Calculated properties

1. intermetallic NdHfAl2 in R-3m: PET-OMat, harmonic, on a structure that the potential relaxed and DFT didn't ω_upper/ω_lower of the lowest phonon gap (MLIP, 1 if none) 1.17, MLIP zero-point energy E_ZPE 30.3 meV per atom, vibrational entropy at 298 K by a learned potential 143.2 J/(mol K)
2. Au2HfO5 (gold hafnium oxide) in P21/c: PET-MAD, harmonic, on a structure that the potential relaxed and DFT didn't ω_upper/ω_lower of the lowest phonon gap (MLIP, 1 if none) 1.11, MLIP zero-point energy E_ZPE 66.0 meV per atom, vibrational entropy at 298 K by a learned potential 168.0 J/(mol K)
3. BaSr23Zr4O32 (barium strontium zirconium oxide) in Cmmm: a learned potential, harmonic, on a structure that the potential relaxed and DFT didn't ω_upper/ω_lower of the lowest phonon gap (MLIP, 1 if none) 1.02, MLIP zero-point energy E_ZPE 48.8 meV per atom, vibrational entropy at 298 K by a learned potential 1476 J/(mol K)
4. ZnScO (zinc scandium oxide) in P-3: PET-OMat, harmonic, on a structure that the potential relaxed and DFT didn't ω_upper/ω_lower of the lowest phonon gap (MLIP, 1 if none) 1, MLIP zero-point energy E_ZPE 47.0 meV per atom, vibrational entropy at 298 K by a learned potential 80.7 J/(mol K)
5. intermetallic SrCuIn5 in Cmmm: PET-MAD, harmonic, on a structure that the potential relaxed and DFT didn't ω_upper/ω_lower of the lowest phonon gap (MLIP, 1 if none) 1.09, MLIP zero-point energy E_ZPE 18.6 meV per atom, vibrational entropy at 298 K by a learned potential 322.0 J/(mol K)
6. SrCaSc2O5 (strontium calcium scandium oxide) in Cmcm: PET-MAD, harmonic, on a structure that the potential relaxed and DFT didn't ω_upper/ω_lower of the lowest phonon gap (MLIP, 1 if none) 1, MLIP zero-point energy E_ZPE 59.8 meV per atom, vibrational entropy at 298 K by a learned potential 174.6 J/(mol K)
7. Sr2AlS3 in P21: PET-MAD, harmonic, on a structure that the potential relaxed and DFT didn't ω_upper/ω_lower of the lowest phonon gap (MLIP, 1 if none) 1.04, MLIP zero-point energy E_ZPE 36.1 meV per atom, vibrational entropy at 298 K by a learned potential 187.8 J/(mol K)
8. MnCo2CuInSi in P3m1: PET-OMat, harmonic, on a structure that the potential relaxed and DFT didn't ω_upper/ω_lower of the lowest phonon gap (MLIP, 1 if none) 1, MLIP zero-point energy E_ZPE 36.7 meV per atom, vibrational entropy at 298 K by a learned potential 181.2 J/(mol K)
9. La2Ge2VN5 in P-421m: PET-MAD, harmonic, on a structure that the potential relaxed and DFT didn't ω_upper/ω_lower of the lowest phonon gap (MLIP, 1 if none) 1.04, MLIP zero-point energy E_ZPE 63.7 meV per atom, vibrational entropy at 298 K by a learned potential 225 J/(mol K)
10. SrRh2Ge4 (strontium rhodium germanide) in P63/mmc: PET-MAD, harmonic, on a structure that the potential relaxed and DFT didn't ω_upper/ω_lower of the lowest phonon gap (MLIP, 1 if none) 1, MLIP zero-point energy E_ZPE 26.8 meV per atom, vibrational entropy at 298 K by a learned potential 254.8 J/(mol K)
11. TiTe5 in Cmcm: a learned potential, harmonic, on a structure that the potential relaxed and DFT didn't ω_upper/ω_lower of the lowest phonon gap (MLIP, 1 if none) 1.09, MLIP zero-point energy E_ZPE 22.7 meV per atom, vibrational entropy at 298 K by a learned potential 255.0 J/(mol K)
12. intermetallic Ba6Pt2TlBi in Amm2: a learned potential, harmonic, on a structure that the potential relaxed and DFT didn't ω_upper/ω_lower of the lowest phonon gap (MLIP, 1 if none) 1, MLIP zero-point energy E_ZPE 12.5 meV per atom, vibrational entropy at 298 K by a learned potential 552 J/(mol K)
13. Cu3InO3 (copper indium oxide) in P2/c: PET-MAD, harmonic, on a structure that the potential relaxed and DFT didn't ω_upper/ω_lower of the lowest phonon gap (MLIP, 1 if none) 1, MLIP zero-point energy E_ZPE 52.4 meV per atom, vibrational entropy at 298 K by a learned potential 196.7 J/(mol K)
14. Ba3AsP2 in P-62m: a learned potential, harmonic, on a structure that the potential relaxed and DFT didn't ω_upper/ω_lower of the lowest phonon gap (MLIP, 1 if none) 1.04, MLIP zero-point energy E_ZPE 25.5 meV per atom, vibrational entropy at 298 K by a learned potential 238.2 J/(mol K)
15. SrScZrN3 in Imm2: PET-MAD, harmonic, on a structure that the potential relaxed and DFT didn't ω_upper/ω_lower of the lowest phonon gap (MLIP, 1 if none) 1, MLIP zero-point energy E_ZPE 59.7 meV per atom, vibrational entropy at 298 K by a learned potential 130.2 J/(mol K)
16. CaHf3N4 (calcium hafnium nitride) in Cmmm: a learned potential, harmonic, on a structure that the potential relaxed and DFT didn't ω_upper/ω_lower of the lowest phonon gap (MLIP, 1 if none) 1.07, MLIP zero-point energy E_ZPE 63.4 meV per atom, vibrational entropy at 298 K by a learned potential 160.0 J/(mol K)
17. Lu2B4O9 in P-1: a learned potential, harmonic, on a structure that the potential relaxed and DFT didn't ω_upper/ω_lower of the lowest phonon gap (MLIP, 1 if none) 1.01, MLIP zero-point energy E_ZPE 111.1 meV per atom, vibrational entropy at 298 K by a learned potential 190 J/(mol K)
18. Hf2CoAs in P21/m: a learned potential, harmonic, on a structure that the potential relaxed and DFT didn't ω_upper/ω_lower of the lowest phonon gap (MLIP, 1 if none) 1.06, MLIP zero-point energy E_ZPE 29.0 meV per atom, vibrational entropy at 298 K by a learned potential 138.4 J/(mol K)
19. CaSO4 in I41/amd: a learned potential, harmonic, on a structure that the potential relaxed and DFT didn't ω_upper/ω_lower of the lowest phonon gap (MLIP, 1 if none) 1.13, MLIP zero-point energy E_ZPE 94.6 meV per atom, vibrational entropy at 298 K by a learned potential 98.4 J/(mol K); vs measured: CaSO4 (anhydrite (insoluble), Cmcm): standard entropy = 25.5 cal/(mol K) (298 K)
20. Pt4Ge (platinum germanide) in I4/mmm: PET-MAD, harmonic, on a structure that the potential relaxed and DFT didn't ω_upper/ω_lower of the lowest phonon gap (MLIP, 1 if none) 1.2, MLIP zero-point energy E_ZPE 23.3 meV per atom, vibrational entropy at 298 K by a learned potential 206.5 J/(mol K)
21. Zn2MnPd2O8 (zinc manganese palladium oxide) in C2/m: a learned potential, harmonic, on a structure that the potential relaxed and DFT didn't ω_upper/ω_lower of the lowest phonon gap (MLIP, 1 if none) 1.06, MLIP zero-point energy E_ZPE 73.8 meV per atom, vibrational entropy at 298 K by a learned potential 218 J/(mol K)
22. CaMg7V8O16 (calcium magnesium vanadium oxide) in P-1: a learned potential, harmonic, on a structure that the potential relaxed and DFT didn't ω_upper/ω_lower of the lowest phonon gap (MLIP, 1 if none) 1, MLIP zero-point energy E_ZPE 68.5 meV per atom, vibrational entropy at 298 K by a learned potential 502 J/(mol K)
23. Sc2Mo3GeSi3 in Pnma, element: Ge: a learned potential, harmonic, on a structure that the potential relaxed and DFT didn't ω_upper/ω_lower of the lowest phonon gap (MLIP, 1 if none) 1.11, MLIP zero-point energy E_ZPE 47.6 meV per atom, vibrational entropy at 298 K by a learned potential 209.7 J/(mol K), Ge-projected average phonon frequency ⟨ω⟩ (ML potential) 207 1/cm, 1D u_rms (Ge, 298 K, ML potential) 0.061 Å
24. Y2CuHfO6 in Pbcn: PET-OMat, harmonic, on a structure that the potential relaxed and DFT didn't ω_upper/ω_lower of the lowest phonon gap (MLIP, 1 if none) 1.05, MLIP zero-point energy E_ZPE 57.4 meV per atom, vibrational entropy at 298 K by a learned potential 217 J/(mol K)